DFT results

At the DFT (r2SCAN) level, Ge₃La₂SnZn₄ (space group #115) shows a unscreened plasma energy of free electrons of 4.59 eV, a least unscreened plasma energy over polarisations of 1.76 eV, a lowest plasmon of 13.69 eV, a plasmonic quality −ε1/ε2 at 633 nm of 0.07, a sunlight absorbed by an opaque piece of 37 % and a daylight through a 10 nm film of 17 %. According to DFT (r2SCAN), Au₁₀LaZn₂ (space group #69) has a unscreened plasma energy of free electrons of 4.33 eV, a least unscreened plasma energy over polarisations of 3.97 eV, a plasmonic quality −ε1/ε2 at 633 nm of 1.0, a sunlight absorbed by an opaque piece of 30 %, a daylight through a 10 nm film of 31 % and a width of hyperbolic range of 0.00 eV. At the DFT (r2SCAN) level, BPt₂Rh₄Sn₂ (space group #139) shows a unscreened plasma energy of free electrons of 2.58 eV, a least unscreened plasma energy over polarisations of 2.33 eV, a lowest plasmon of 18.11 eV, a plasmonic quality −ε1/ε2 at 633 nm of 0.08, a sunlight absorbed by an opaque piece of 39 % and a daylight through a 10 nm film of 16 %. At the DFT (r2SCAN) level, AgAu₂Ta (space group #160) shows a unscreened plasma energy of free electrons of 5.69 eV, a least unscreened plasma energy over polarisations of 5.03 eV, a lowest plasmon of 11.68 eV, a plasmonic quality −ε1/ε2 at 633 nm of 0.81, a sunlight absorbed by an opaque piece of 32 % and a daylight through a 10 nm film of 26 %. According to DFT (r2SCAN), Au₆Ga₃La₂ (space group #167) has a unscreened plasma energy of free electrons of 2.59 eV, a least unscreened plasma energy over polarisations of 2.42 eV, a lowest plasmon of 11.99 eV, a plasmonic quality −ε1/ε2 at 633 nm of 0.18, a sunlight absorbed by an opaque piece of 39 % and a daylight through a 10 nm film of 25 %. According to DFT (r2SCAN), BaInZn (space group #194) has a unscreened plasma energy of free electrons of 2.55 eV, a least unscreened plasma energy over polarisations of 2.35 eV, a lowest plasmon of 9.57 eV, a plasmonic quality −ε1/ε2 at 633 nm of 0.70, a sunlight absorbed by an opaque piece of 43 % and a daylight through a 10 nm film of 45 %. At the DFT (r2SCAN) level, AgAl₃La₃Si₂ (space group #189) shows a unscreened plasma energy of free electrons of 2.66 eV, a least unscreened plasma energy over polarisations of 2.01 eV, a lowest plasmon of 13.39 eV, a sunlight absorbed by an opaque piece of 42 %, a daylight through a 10 nm film of 17 % and a width of hyperbolic range of 0.00 eV. At the DFT (r2SCAN) level, IrPt₅Zr₂ (space group #55) shows a unscreened plasma energy of free electrons of 3.34 eV, a least unscreened plasma energy over polarisations of 3.12 eV, a lowest plasmon of 12.96 eV, a sunlight absorbed by an opaque piece of 45 %, a daylight through a 10 nm film of 16 % and a width of hyperbolic range of 0.00 eV. According to DFT (r2SCAN), B₅MgNi₁₂ (space group #71) has a unscreened plasma energy of free electrons of 2.39 eV, a least unscreened plasma energy over polarisations of 2.11 eV, a lowest plasmon of 18.47 eV, a plasmonic quality −ε1/ε2 at 633 nm of 0.28, a sunlight absorbed by an opaque piece of 37 % and a daylight through a 10 nm film of 23 %. According to DFT (r2SCAN), Ag₃GaLa₂ (space group #44) has a unscreened plasma energy of free electrons of 3.20 eV, a least unscreened plasma energy over polarisations of 2.60 eV, a lowest plasmon of 10.41 eV, a plasmonic quality −ε1/ε2 at 633 nm of 0.38, a sunlight absorbed by an opaque piece of 39 % and a daylight through a 10 nm film of 34 %. At the r²SCAN+rVV10 level, Ba3BiO (space group Pm-3m) shows a unscreened plasma energy of free electrons of 3.44 eV, a lowest plasmon of 1.56 eV, a width of clear window above plasmon of 0.00 eV, a sunlight absorbed by an opaque piece of 60 %, a daylight through a 10 nm film of 64 % and a mean interband ε2 from 800 to 2500 nm of 8.1. According to DFT (r2SCAN), Ag₃Au₈Sr₃ (space group #71) has a unscreened plasma energy of free electrons of 4.40 eV, a least unscreened plasma energy over polarisations of 3.62 eV, a plasmonic quality −ε1/ε2 at 633 nm of 0.82, a sunlight absorbed by an opaque piece of 36 %, a daylight through a 10 nm film of 39 % and a width of hyperbolic range of 0.00 eV. According to DFT (r2SCAN), TaRhPd2 (space group P4/mmm) has a unscreened plasma energy of free electrons of 3.04 eV, a least unscreened plasma energy over polarisations of 2.95 eV, a lowest plasmon of 9.47 eV, a sunlight absorbed by an opaque piece of 41 %, a daylight through a 10 nm film of 9 % and a width of hyperbolic range of 0.00 eV. At the DFT (r2SCAN) level, CoIr₂Ru (space group #139) shows a unscreened plasma energy of free electrons of 7.15 eV, a least unscreened plasma energy over polarisations of 6.10 eV, a plasmonic quality −ε1/ε2 at 633 nm of 0.26, a sunlight absorbed by an opaque piece of 26 %, a daylight through a 10 nm film of 7 % and a width of hyperbolic range of 0.00 eV. According to DFT (r2SCAN), CuZn15 (space group P-6m2) has a unscreened plasma energy of free electrons of 7.44 eV, a least unscreened plasma energy over polarisations of 7.03 eV, a lowest plasmon of 12.64 eV, a plasmonic quality −ε1/ε2 at 633 nm of 0.35, a sunlight absorbed by an opaque piece of 24 % and a daylight through a 10 nm film of 6 %. According to DFT (r2SCAN), PtSeY₂ (space group #166) has a unscreened plasma energy of free electrons of 3.48 eV, a least unscreened plasma energy over polarisations of 3.43 eV, a lowest plasmon of 11.88 eV, a plasmonic quality −ε1/ε2 at 633 nm of 0.16, a sunlight absorbed by an opaque piece of 56 % and a daylight through a 10 nm film of 63 %.